Calculated properties

Zn<sub>2</sub>Rh<sub>5</sub>Ti [I4/mmm, No. 139], neutral Ti on the Zn site, 32-atom cell; HSE12s; electronic DOS in a window of about ±0.4 eV centered on the Fermi energy 0.409 states/eV per atom
CaScAlSiO6 [C2]; r²SCAN; powder d<sub>eff</sub> 0.34 pm/V; largest second-harmonic generation d coefficient for all-parallel polarisations 0.60 pm/V; Miller's ratio 0.033 pm/V